{"formula": "Sc2InAlN4", "sg": "Cmmm", "xc": "LDA", "volume of the unit cell [Å³]": 169.5, "number of formula units Z": 2, "volume per atom [Å³]": 10.59}
{"formula": "Cs2CdPbCl6", "sg": "Fm-3m", "xc": "PBEsol", "volume of the conventional unit cell [Å³]": 1264, "number of formula units Z": 4, "volume per atom [Å³]": 31.60}
{"formula": "GaBr2O4(ClO2)", "sg": "P2_1", "xc": "r2SCAN", "unit cell volume [Å³]": 351.4, "number of atoms in the cell": 20}
{"formula": "CaGeF6", "sg": "R-3m", "xc": "PBEsol+D3", "cell volume (hexagonal axes, 24 atoms) [Å³]": 276.2}
{"formula": "HfTa2Nb2", "sg": "C2/m", "xc": "r2SCAN+SOC", "unit cell volume (10 atoms) [Å³]": 187.8}
{"formula": "Cd2PI", "sg": "R3m", "xc": "PBEsol", "volume of the conventional unit cell (hexagonal axes) [Å³]": 371.4, "number of formula units Z": 3}
{"formula": "MgZnTe2", "sg": "P3m1", "xc": "PET-OMAD-S (machine-learned potential)", "cell volume [Å³]": 122.4, "number of atoms in the cell": 4}
{"formula": "Li3Bi", "sg": "P6_3/mmc", "xc": "PBE", "volume of the conventional unit cell (Z = 2) [Å³]": 160.8}
{"formula": "CsAc2CuS4", "sg": "Cmcm", "xc": "r2SCAN", "volume of the conventional unit cell [Å³]": 944.0, "number of atoms in the cell": 32}
{"formula": "Na2RaSi2O6", "sg": "P21", "xc": "r2SCAN", "cell volume V (22 atoms) [Å³]": 320.3}
{"formula": "magnesite (MgCO3)", "sg": "R-3c", "xc": "r2SCAN", "conventional cell volume (hexagonal axes, 30 atoms) [Å³]": 278.4}
{"formula": "TaRu4Ge3", "sg": "I4/mmm", "xc": "r2SCAN", "unit-cell volume [Å³]": 228.2, "number of formula units Z": 2, "volume per atom [Å³]": 14.26}
{"formula": "Cu3Sn4", "sg": "C2/m", "xc": "SevenNet-l3i5 (machine-learned potential)", "unit cell volume [Å³]": 291.9, "number of atoms in the cell": 14}
{"formula": "Ni3Ge", "sg": "P6_3/mmc", "xc": "HSE06", "unit cell volume [Å³]": 87.95, "number of formula units Z": 2}
{"formula": "Mg3ZnZr4Bi4", "sg": "I4mm", "xc": "PBEsol", "conventional cell volume [Å³]": 564.0, "number of formula units Z": 2}
{"formula": "Hf4SnSe5Te5", "sg": "P3m1", "xc": "rev-vdW-DF2", "cell volume (15 atoms) [Å³]": 417.1}
{"formula": "SnPt2STe5", "sg": "Cm", "xc": "rVV10", "unit cell volume [Å³]": 492.9, "number of formula units Z": 2}
{"formula": "Pd8Sn", "sg": "I4/mmm", "xc": "r2SCAN", "unit-cell volume (18 atoms) [Å³]": 276.5}
{"formula": "Ca2Zr3O8", "sg": "P-1", "xc": "HSE06", "unit-cell volume (26 atoms) [Å³]": 350.7}
{"formula": "In3Ga2P2Sb3", "sg": "R3m", "xc": "r2SCAN+D4", "volume of the unit cell (hexagonal axes) [Å³]": 857.4, "number of formula units Z": 3, "volume per atom [Å³]": 28.58}
{"formula": "Sc7Ag2Te2", "sg": "Imm2", "xc": "r2SCAN+rVV10", "cell volume (Z = 2) [Å³]": 507.5}
{"formula": "CeCu2O3", "sg": "P63cm", "xc": "r2SCAN", "cell volume (Z = 4) [Å³]": 381.6}
{"formula": "As2O5", "sg": "P63/mmc", "xc": "rev-vdW-DF2", "unit cell volume (14 atoms) [Å³]": 228.8}
{"formula": "Cs2HgTe", "sg": "Fm-3m", "xc": "PBE+D3(BJ)", "volume of the unit cell [Å³]": 702.9, "number of atoms in the cell": 16}